DFT results

We ran r²SCAN on magnesium-nickel-aluminum metallic glass (60 at.% Mg, 21 at.% Ni and 19 at.% Al) (remark: a learned potential made the glass) and found that its specific electrical resistance at 300 K (Kubo-Greenwood) is 92.1 μΩ·cm. When amorphous tantalum-nitrogen (77 at.% Ta and 23 at.% N) is calculated with r²SCAN (remark: a learned potential made the glass; some cells are partly ordered), the specific electrical resistance at 300 K (Kubo-Greenwood) is 190 μΩ·cm.